Computed values

r2SCAN meta-GGA gives rhombohedral Y3Pt8Au [R3m] a worst-axis resistivity scaling figure of merit ρ0 × λ of 15.6 ×10⁻¹⁶ Ω m².

r2SCAN meta-GGA predicts that orthorhombic Zr4C2P [Cmcm] has a worst-axis resistivity scaling figure of merit ρ0 × λ of 33.0 ×10⁻¹⁶ Ω m².

r2SCAN meta-GGA gives Pd14AgSe [Amm2] a worst-axis resistivity scaling figure of merit ρ0 × λ of 19.0 ×10⁻¹⁶ Ω m² and a transport spin polarization of -18 %.

r2SCAN meta-GGA gives Ni2PdSb [Pmmn] a worst-axis resistivity scaling figure of merit ρ0 × λ of 9.46 ×10⁻¹⁶ Ω m².

r2SCAN meta-GGA predicts that trigonal Sc3Cu8Ag [P3m1] has a worst-axis resistivity scaling figure of merit ρ0 × λ of 22.7 ×10⁻¹⁶ Ω m².

r2SCAN meta-GGA gives monoclinic LaAgAl [C2/m] a worst-axis resistivity scaling figure of merit ρ0 × λ of 29.3 ×10⁻¹⁶ Ω m².

r2SCAN meta-GGA gives monoclinic Pt3Ge [C2/m] a worst-axis resistivity scaling figure of merit ρ0 × λ of 63.9 ×10⁻¹⁶ Ω m².

r2SCAN+rVV10 gives rhombohedral GaHf4Se8 [R-3m] a worst-axis resistivity scaling figure of merit ρ0 × λ of 477 ×10⁻¹⁶ Ω m².

r2SCAN meta-GGA predicts that hexagonal Hf4AlGeN2 [P-6m2] has a worst-axis resistivity scaling figure of merit ρ0 × λ of 24.8 ×10⁻¹⁶ Ω m².

r2SCAN meta-GGA predicts that monoclinic Rh3CuB2 [C2/m] has a worst-axis resistivity scaling figure of merit ρ0 × λ of 23.2 ×10⁻¹⁶ Ω m².

r2SCAN meta-GGA predicts that Hf3Fe4Ge2Si2 [Immm] has a worst-axis resistivity scaling figure of merit ρ0 × λ of 38.2 ×10⁻¹⁶ Ω m².

r2SCAN meta-GGA predicts that tetragonal ordered Hf2.5Zr0.5Ru2 [P4/mmm] has a worst-axis resistivity scaling figure of merit ρ0 × λ of 44.0 ×10⁻¹⁶ Ω m².

r2SCAN+rVV10 predicts that hexagonal Pr2Co2I [P63/mmc] has a worst-axis resistivity scaling figure of merit ρ0 × λ of 55.7 ×10⁻¹⁶ Ω m² and a transport spin polarization of 24 %.

r2SCAN meta-GGA predicts that SrPt3Ag2 [P6/mmm] has a worst-axis resistivity scaling figure of merit ρ0 × λ of 22.5 ×10⁻¹⁶ Ω m².

r2SCAN meta-GGA gives orthorhombic Ta2Pt [Fmmm] a worst-axis resistivity scaling figure of merit ρ0 × λ of 10.8 ×10⁻¹⁶ Ω m².

r2SCAN+rVV10 predicts that rhombohedral Ti3NbSe8 [R-3m] has a worst-axis resistivity scaling figure of merit ρ0 × λ of 137 ×10⁻¹⁶ Ω m².